DFT results

## MoTa2N3 in R32
PET-MAD-S 1.6 (machine-learned potential) results
lowest zone-center optical phonon frequency (negative if imaginary): 185.0 cm-1